DFT results

Within DFT-r2SCAN, FePd8Cu2 (C2/m) is found to have a net magnetic moment of 0.51 μB per atom.

Mn2CuAl3 (Cmmm) was studied in DFT-r2SCAN, where its states at the Fermi level equals 0.30 per eV per atom.